Calculated properties

formula  symmetry  system  theory  result
triclinic ZnAl2TeSe3  No. 1  conduction electrons  HSE06+SOC  thermopower at 900 K for a doping level of 1e+18 cm⁻³ -519 μV K⁻¹; thermopower at 900 K for a doping level of 1e+19 cm⁻³ -328 μV K⁻¹; thermopower at 900 K for a doping level of 1e+20 cm⁻³ -180 μV K⁻¹
monoclinic Y8C3O2  No. 12  -  r²SCAN  minimum Y–O interatomic distance 2.38 Å; minimum Y–C interatomic distance 2.43 Å